Computed values

r2SCAN meta-GGA gives Sc2Mg2Zr (space group I4/mmm, no. 139) a shear modulus of 36.0 GPa, a Young's modulus E of 88.8 GPa, a ν of 0.23, a ρ of 3.25 g/cm^3, a bulk modulus B of 55.6 GPa and a universal anisotropy index A^U of 2.0. HSE06 hybrid DFT gives diffusion of interstitial Ge in ordered crystalline IGZO (4+ charge state) (remark: In r2SCAN a form with the displaced host atom further from the guest, or the host further rearranged, lies up to 0.9 eV below the lowest compact form) a migration energy along [0 1 0] of 1.28 eV. r2SCAN+rVV10 gives the (011) facet of Cs3AlBi2 (space group P21/c, no. 14) a surface formation energy of 0.23 J/m2. r2SCAN+rVV10 gives C17H26N2O9 (space group P1, no. 1) a 2p-projected electron count per C site in the occupied bands of 2.6, a C 2p-band center vs. VBM (occupied states) of -5.33 eV, a 1s-projected electron count per H site in the occupied bands of 0.6, a H 1s-band center vs. VBM (occupied states) of -5.21 eV, a 2p-projected electron count per O site in the occupied bands of 4.5 and an O 2p-band center vs. VBM (occupied states) of -3.86 eV. r2SCAN meta-GGA predicts that Lu6InPbC2 (space group P4/mmm, no. 123) ((1+1) SL) has a N(E) within ~0.4 eV of E_F of 0.277 states/eV per atom. r2SCAN meta-GGA predicts that K2NaIBr2 (space group Immm) has a volume of 35.2 A^3/atom. r2SCAN meta-GGA predicts that AgCu2GeSe4 (space group I-42m, no. 121) has an average Bader charge of Ag of 0.34 e, an average Bader charge of Cu of 0.47 e, an average Bader charge of Ge of 0.96 e and an average Bader charge of Se of -0.56 e. r2SCAN with HSE06 band edges predicts that Zr_i in Zr5Ti7O24 (space group Pc, no. 7) (remark: further charges may be stable) has a (4+/3+) level's depth below the conduction band minimum of 1.20 eV, a (3+/2+) level relative to the valence band maximum of 4.03 eV and a (3+/2+) level's depth below the conduction band minimum of 0.81 eV. r2SCAN meta-GGA predicts that MgPt6Al8 (space group R-3) has a Pt 5d PDOS at E_F (states/eV/Pt atom) of 0.11 and an Al 3p PDOS at E_F (states/eV/Al atom) of 0.20. r2SCAN meta-GGA predicts that BaCe2NiS5 (space group I4/mcm, no. 140) has a hull distance of 9 meV/atom, an atomisation energy per atom of 5.28 eV atom⁻¹ and a ρ of 5.07 g/cm^3. r2SCAN meta-GGA predicts that Mo2TcGe3Si3 (space group Cmme, no. 67) has a formation energy from the elements of -0.29 eV atom⁻¹. r2SCAN meta-GGA gives Ca3Ag4Zn2 (space group C2/m) an ε_2^inter(3 eV) of 3.3 and an ε_2^inter(5 eV) of 3.8. r2SCAN+rVV10 gives AgIn2AsTe2 (space group I-4m2) a largest eigenvalue of κ_lat (r2SCAN, phonon BTE, T = 300 K) of 2.31 W m-1 K-1 and a relative increase in κ_ph at T = 300 K with all elements monoisotopic (r²SCAN including dispersion forces) of 0.3 %. r2SCAN+rVV10 gives Rb4NpPu3S8 (space group R-3m) a net magnetization of 0.49 T. r2SCAN meta-GGA predicts that NiSbO4 (space group I41md, no. 109) has a formation energy from the elements of -1.33 eV atom⁻¹. HSE06 hybrid DFT predicts that H_i in In3AsSe6 (space group P-1, no. 2) has a (+/-) level relative to the valence band maximum of 1.26 eV and a (+/-) level's depth below the conduction band minimum of 0.16 eV.